* thallium actinium neptunium oxide Tl2AcNp3O12 in C2/m, #12: r2SCAN+U energy above hull 52 meV/atom, density 8.13 g/cm³
* potassium scandium oxide KScO2 in R-3m, #166, Mg at the Sc position (Mg_Sc): HSE06 (remark: further charges may be stable) transition level above valence band (+1/0) 0.60 eV, transition level below conduction band (+1/0) 4.77 eV, transition level above valence band (0/-1) 0.66 eV, transition level below conduction band (0/-1) 4.70 eV